We ran r²SCAN+rVV10 on the iron tantalum selenide FeTa4Se4 [No. 55] and found that its unit cell volume is 798.8 Å³ and its number of formula units Z is 4. When intermetallic La2PtCu [No. 38] is calculated with DFT (PBEsol), the unit cell volume is 193.8 Å³, the number of formula units Z is 2 and the volume per atom is 24.22 Å³.